Simulation summary

calcium gold oxide (CaAu2O2) (space group #141) by r²SCAN+rVV10 → cell volume V (Z = 4) 319.6 Å³
Pb3Ge2SSe4 (space group R3m) by PET-OMat-S (machine-learned potential) → cell volume V (hexagonal axes) 806.2 Å³, number of formula units Z 3
InAl2PAs2 (space group P3m1) by GFN1-xTB (tight binding) → cell volume V (6 atoms) 138.8 Å³
titanium tantalum carbide (TiTa4C5) (space group #87) by DFT-r2SCAN → cell volume V 218.6 Å³, number of atoms in the cell 20
LaYCN2O2 (space group #156) by DFT-HSE06 → cell volume V 106.4 Å³, number of formula units Z 1, volume per atom 15.20 Å³
UCo2Ni2In (space group Pm) by DFT-PBEsol → cell volume V (Z = 2) 162.9 Å³
ordered GaP0.75As0.25 (space group #38) by DFT-PBE → cell volume V 351.0 Å³, number of atoms in the cell 16
yttrium indium selenide (YInSe2) (space group #160) by DFT-PBEsol → cell volume V (hexagonal axes, 12 atoms) 328.2 Å³